{"formula": "In3LaY5", "sg": "No. 193", "xc": "DFT (r2SCAN)", "average lanthanum spin moment with its induced spin polarisation included [Bohr magnetons]": 2.6}